Compound & Space group & Method & Effective mass of holes at 23° to the ac-plane normal [mₑ] & Effective mass of holes in a direction inclined at 25° to [10$\bar{1}$] [mₑ] & Effective mass of holes in a direction inclined at 8° to [011] [mₑ] \\
\hline
PbPd$_2$Pa$_2$S$_6$ & P$\bar{1}$ & r²SCAN & 0.47 & 2.6 & 12 \\